crystal, space group, functional, result
LiIn(CN2)2, Pbcn, r2SCAN with spin–orbit coupling, valence-band spin-splitting energy 0.00 meV; k-linear spin-splitting coefficient of the valence band 0.00 eV Å; spin splitting ΔCB 0.00 meV; conduction-band spin-splitting coefficient α 0.00 eV Å
CaPbBr4, P2/m, r2SCAN with spin–orbit coupling, valence-band spin-splitting energy 0.00 meV; k-linear spin-splitting coefficient of the valence band 0.00 eV Å; spin splitting ΔCB 0.00 meV; conduction-band spin-splitting coefficient α 0.00 eV Å
PbCdF₆, "R3̄, no. 148", r2SCAN with spin–orbit coupling, valence-band spin-splitting energy 0.00 meV; k-linear spin-splitting coefficient of the valence band 0.00 eV Å; spin splitting ΔCB 0.00 meV; conduction-band spin-splitting coefficient α 0.00 eV Å
MgSnF₄, "Cmc2₁, no. 36", r2SCAN with spin–orbit coupling, valence-band spin-splitting energy 6 meV; spin splitting ΔCB 1 meV
SbNS2Cl6, Immm, r2SCAN with spin–orbit coupling, valence-band spin-splitting energy 0.00 meV; k-linear spin-splitting coefficient of the valence band 0.00 eV Å; spin splitting ΔCB 0.00 meV; conduction-band spin-splitting coefficient α 0.00 eV Å